Simulation summary

Th2C2Se (space group C2/c) by r2SCAN → cell volume V 402.6 Å³, number of atoms in the cell 20, volume per atom 20.13 Å³
As2Te5 (space group C2/m) by LDA → cell volume V 409.2 Å³, number of formula units Z 2
orthorhombic Cd₃SSe₂ (space group Imm2) by MACE-MPA-0 (machine-learned potential) → cell volume V (Z = 2) 346.3 Å³
tetragonal ScZrN₂ (space group P4/mmm) by HISS → cell volume V (Z = 1) 46.00 Å³
orthorhombic CuSiSO₂ (space group Pmc2₁) by r2SCAN+D3(BJ) → cell volume V 140.8 Å³, number of atoms in the cell 10
tetragonal WN (space group I4₁md) by HISS → cell volume V 79.34 Å³, number of atoms in the cell 8
ilmenite-type MgSnO₃ (space group R-3) by PET-MAD-S 1.6 (machine-learned potential) → cell volume V (hexagonal axes) 338.9 Å³, number of atoms in the cell 30
fluorite-type NiSi₂ by RPBE → cell volume V (Z = 4) 165.0 Å³
FeB-type YPt by PBE+D3 → cell volume V 172.2 Å³, number of atoms in the cell 8
monoclinic Al₂S₃ (space group Cc) by HSE06+D3 → cell volume V (20 atoms) 411.8 Å³
V5Ge3 (space group P63/mcm) by r2SCAN → cell volume V 229.3 Å³, number of atoms in the cell 16
tetragonal HfNbO₄ (space group I4₁/amd) by SevenNet-0 (machine-learned potential) → cell volume V (Z = 4) 259.4 Å³, volume per atom 10.81 Å³
monoclinic ZnIn₂SeS₃ (space group P2₁/m) by r2SCAN → cell volume V 343.7 Å³, number of atoms in the cell 14
tetragonal Cu₇MgIn₈Te₁₆ (space group I-4) by HSEsol → cell volume V 1935 Å³, number of formula units Z 2
monoclinic Pd₂HgNiO₄ (space group C2/m) by LDA → cell volume V 199.9 Å³, number of formula units Z 2
orthorhombic P₂TeO₈ (space group Pnnm) by PBE → cell volume V (22 atoms) 284.2 Å³, volume per atom 12.92 Å³
monoclinic CuNi₆O₁₂ (space group C2/m) by r2SCAN → cell volume V 380.4 Å³, number of atoms in the cell 38
tetragonal In₂B₂P₃As (space group P-4m2) by OFR2 → cell volume V (8 atoms) 146.1 Å³
In2BiSb (space group P2/m) by r2SCAN+rVV10 → cell volume V 293.2 Å³, number of formula units Z 2
cubic Na₂Cd₃Te₄ (space group P-43m) by rSCAN → cell volume V 311.2 Å³, number of formula units Z 1
rhombohedral Bi₂Se₃ (space group R-3m) by MS2 → cell volume V (hexagonal axes) 444.0 Å³, number of atoms in the cell 15
monoclinic RbKSi₂H₆ (space group Pm) by PBE → cell volume V 179.7 Å³, number of formula units Z 1
rhombohedral BiSbTe₃ (space group R3m) by r2SCAN+D4 → cell volume V (hexagonal axes, 15 atoms) 512.2 Å³
γ-LiV₂O₅ by r2SCAN+U → cell volume V (32 atoms) 370.2 Å³
tetragonal CoCuAl₄ (space group P4/mmm) by PBE → cell volume V 93.89 Å³, number of formula units Z 1
orthorhombic SnGeSi₂O₈ (space group Cmm2) by PBE → cell volume V 228.8 Å³, number of formula units Z 2
orthorhombic Pd₃Au₃In₂ (space group Pmmm) by PBEsol → cell volume V 133.0 Å³, number of formula units Z 1
tetragonal Mg₂Sn₅ (space group P4/mbm) by PET-MAD-S 1.6 (machine-learned potential) → cell volume V 351.8 Å³, number of formula units Z 2
monoclinic TaSbNbVO₁₀ (space group Pm) by PBE → cell volume V (Z = 1) 227.4 Å³
tetragonal BaCdPF (space group P4/nmm) by PBEsol → cell volume V (Z = 2) 173.9 Å³
cubic LiHfPd₂ (space group Fm-3m) by r2SCAN-L → cell volume V (Z = 4) 258.4 Å³
orthorhombic ZrRuAl (space group Cmcm) by AM05 → cell volume V 201.5 Å³, number of atoms in the cell 12